When monoclinic ZrTi2Se6 (C2/m) is calculated with r2SCAN+rVV10, the λ_dip (reflectance) is 490 nm and the reflectivity at the dip wavelength is 24 %.

When cubic SrLaAgGe (F-43m) is calculated with r2SCAN, the λ_dip (reflectance) is 670 nm and the reflectivity at the dip wavelength is 47 %.

We ran r2SCAN on orthorhombic PdAsS (Pca21) and found that its λ_dip (reflectance) is 460 nm and its reflectivity at the dip wavelength is 42 %.

We ran r2SCAN on CaScHf2N4 (Imma) and found that its λ_dip (reflectance) is 630 nm and its reflectivity at the dip wavelength is 2 %.

When Ca2PdAuP2 (P-6m2) is calculated with r2SCAN, the λ_dip (reflectance) is 740 nm and the reflectivity at the dip wavelength is 31 %.

When cubic CaAg4In (F-43m) is calculated with r2SCAN, the λ_dip (reflectance) is 400 nm and the reflectivity at the dip wavelength is 50 %.

When orthorhombic BaSrGaSi (Amm2) is calculated with r2SCAN, the λ_dip (reflectance) is 460 nm and the reflectivity at the dip wavelength is 38 %.

When low-temperature phase MnBi (P63/mmc) is calculated with r2SCAN, the λ_dip (reflectance) is 600 nm and the reflectivity at the dip wavelength is 47 %.

When TiPt12Zn3 (P4/mmm) is calculated with r2SCAN, the λ_dip (reflectance) is 400 nm and the reflectivity at the dip wavelength is 57 %.

When cubic Sc2Ru6BC (Fm-3m) is calculated with r2SCAN, the λ_dip (reflectance) is 550 nm and the reflectivity at the dip wavelength is 41 %.

We ran r2SCAN on tetragonal Y2BiO2 (I4/mmm) and found that its λ_dip (reflectance) is 510 nm and its reflectivity at the dip wavelength is 9 %.

We ran r2SCAN on Sc3NiPd2 (P4/mmm) and found that its λ_dip (reflectance) is 440 nm and its reflectivity at the dip wavelength is 28 %.

When tetragonal ScIr2Ga7 (I4/mmm) is calculated with r2SCAN, the λ_dip (reflectance) is 570 nm and the reflectivity at the dip wavelength is 50 %.

We ran r2SCAN on YPtAg (P-1) and found that its λ_dip (reflectance) is 560 nm and its reflectivity at the dip wavelength is 40 %.

When hexagonal CuTi4N3 (P63/mmc) is calculated with r2SCAN, the λ_dip (reflectance) is 700 nm and the reflectivity at the dip wavelength is 56 %.

We ran r2SCAN on YAgPb (P-62m) and found that its λ_dip (reflectance) is 670 nm and its reflectivity at the dip wavelength is 49 %.

When tetragonal YSnTe (P4/nmm) is calculated with r2SCAN+rVV10, the λ_dip (reflectance) is 520 nm and the reflectivity at the dip wavelength is 28 %.

When rhombohedral Mg4Pd2CuAg (R-3m) is calculated with r2SCAN, the λ_dip (reflectance) is 530 nm and the reflectivity at the dip wavelength is 55 %.

We ran r2SCAN on tetragonal La5AgAu4 (P4/mmm) and found that its λ_dip (reflectance) is 700 nm and its reflectivity at the dip wavelength is 55 %.

When triclinic CuAuZn6 (P-1) is calculated with r2SCAN, the λ_dip (reflectance) is 570 nm and the reflectivity at the dip wavelength is 64 %.

We ran r2SCAN on Mg2Ag3Al (Cmmm) and found that its λ_dip (reflectance) is 740 nm and its reflectivity at the dip wavelength is 57 %.

When orthorhombic LaYPd3 (Cmcm) is calculated with r2SCAN, the λ_dip (reflectance) is 660 nm and the reflectivity at the dip wavelength is 43 %.

We ran r2SCAN on cubic Sr5Ir6O18 (Im-3) and found that its λ_dip (reflectance) is 740 nm and its reflectivity at the dip wavelength is 7 %.

We ran r2SCAN on orthorhombic Mn3Fe (Immm) and found that its λ_dip (reflectance) is 420 nm and its reflectivity at the dip wavelength is 53 %.